| Crystal | Symmetry | Method | Result |
|---|---|---|---|
| L12 GeNi3 | #221 | LAK | unit cell volume (4 atoms) 46.23 Å³ |
| orthorhombic O4SnTi | #65 | r²SCAN | conventional cell volume 135.1 Å³; number of atoms in the cell 12; volume per atom 11.26 Å³ |
| black elemental phosphorus | - | r2SCAN+rVV10 | cell volume V (8 atoms) 157.8 Å³ |
| trigonal Hg2Se3TeZn2 | #156 | SevenNet-l3i5 (machine-learned potential) | unit cell volume 229.7 Å³; number of formula units Z 1; volume per atom 28.71 Å³ |
| orthorhombic Ag14CoNi | #65 | GGA-PBEsol | cell volume V (32 atoms) 508.8 Å³ |
| Ca2MnNiO6 | P4/mmm | GGA-PBEsol | conventional cell volume 101.7 Å³; number of formula units Z 1 |
| α-PbO2-type manganese difluoride | - | r2SCAN+U | unit cell volume (Z = 4) 154.7 Å³; volume per atom 12.89 Å³ |
| GaP | R-3m | RPBE | unit-cell volume (hexagonal axes, Z = 6) 263.9 Å³; volume per atom 22.00 Å³ |
| monoclinic VW2 | #12 | r²SCAN | cell volume V 179.7 Å³; number of atoms in the cell 12 |
| WRu2Si | P4/mmm | LDA | cell volume 52.76 Å³; number of atoms in the cell 4; volume per atom 13.19 Å³ |
| triclinic La2O9Zr3 | #2 | r²SCAN | conventional cell volume 376.3 Å³; number of formula units Z 2 |
| tetragonal Ru5Ti3 | #123 | r²SCAN | unit cell volume 114.5 Å³; number of atoms in the cell 8 |